With r2SCAN+rVV10, we obtain for Ti2IrS6 (titanium iridium sulfide) [C2/m] an enthalpy of formation of -1.12 eV atom⁻¹.